compound & space group & method & colour CIELAB (L*) & colour CIELAB (a*) & colour CIELAB (b*) & colour CIELAB (C*) \\
\hline
Co$_{3}$Sn$_{7}$ & Im$\bar{3}$m & r2SCAN & 80 & 0.00 & 2 & 2 \\
SrPtP2 & Cmcm & r2SCAN & 67 & 0.00 & 0.00 & 0.00 \\
VW$_{3}$Mo$_{2}$ & Cmmm & r2SCAN & 80 & 1 & 1 & 2 \\
Y5AgAl4 & P4/mmm & r2SCAN & 81 & 0.00 & 2 & 2 \\
YAuSb & P6$_{3}$/mmc & r2SCAN & 77 & -1 & 1 & 1 \\
BaNiCuP$_{2}$ & I$\bar{4}$m2 & r2SCAN & 60 & 0.00 & 3 & 3 \\
Ca$_{2}$Ag$_{3}$Zn$_{5}$ & P$\bar{4}$m2 & r2SCAN & 92 & 0.00 & 6 & 6 \\
PdPtAu$_{6}$ & P4/mmm & r2SCAN & 78 & 6 & 0.00 & 6 \\
Ti$_{3}$PtN & Cmcm & r2SCAN & 79 & -1 & 8 & 8 \\
Hf$_{2}$TaSn & P4/mmm & r2SCAN & 74 & 4 & -1 & 4 \\
Mo$_{3}$CrGa$_{2}$C$_{2}$ & P3m1 & r2SCAN & 75 & 1 & 2 & 2 \\
Nb$_{4}$AuC$_{2}$Se & P$\bar{6}$m2 & r2SCAN & 77 & 2 & 1 & 2 \\
WCo$_{2}$Pt & I$\bar{4}$m2 & r2SCAN & 80 & 1 & -4 & 4 \\
Mg$_{3}$Pd$_{2}$Al$_{7}$ & R$\bar{3}$m & r2SCAN & 88 & 0.00 & -1 & 1 \\
Sr2Au3Sn & Imm2 & r2SCAN & 76 & -2 & 1 & 3 \\
La$_{2}$Ni$_{3}$Zn$_{2}$ & C2/m & r2SCAN & 78 & 0.00 & 1 & 1 \\
ZrCoPdAl & F$\bar{4}$3m & r2SCAN & 75 & -3 & 5 & 6 \\
ZrAg$_{9}$ & C2/m & r2SCAN & 84 & 0.00 & -2 & 2 \\
Ti$_{2}$TaIr & P4$_{2}$/mmc & r2SCAN & 84 & -3 & 5 & 6 \\
Y$_{2}$ZrAs$_{3}$ & I4/mmm & r2SCAN & 66 & -2 & -4 & 4 \\
Y4SnS2 & Cmcm & r2SCAN+rVV10 & 69 & 2 & 0.00 & 2 \\
MgTaCo$_{2}$ & P4/mmm & r2SCAN & 76 & -1 & 4 & 4 \\
MoZn$_{3}$ & Pm$\bar{3}$m & r2SCAN & 71 & 1 & -8 & 8 \\
Zr2Zn16Ga & R3m & r2SCAN & 79 & 2 & -2 & 2 \\
ScCu$_{4}$Zn$_{8}$ & I4/mmm & r2SCAN & 82 & 8 & 10 & 13 \\
Ti$_{3}$CO$_{2}$ & Fddd & r2SCAN & 86 & -1 & 9 & 9 \\
Sc2HfZn8 & C2/m & r2SCAN & 79 & 0.00 & 2 & 2 \\
LiIr3 & Imm2 & r2SCAN & 84 & 1 & -2 & 2 \\
Y$_{2}$MgPd$_{5}$Zn$_{2}$ & P4/mbm & r2SCAN & 83 & 0.00 & 13 & 13 \\
TmPt$_{2}$Si$_{2}$ & I4/mmm & r2SCAN & 76 & -1 & 5 & 5 \\
Zr$_{6}$GaP$_{2}$ & P$\bar{6}$2m & r2SCAN & 80 & -2 & 17 & 17 \\
Sc$_{2}$RuAl$_{4}$Ge$_{2}$ & I4/mmm & r2SCAN & 73 & -1 & 0.00 & 1 \\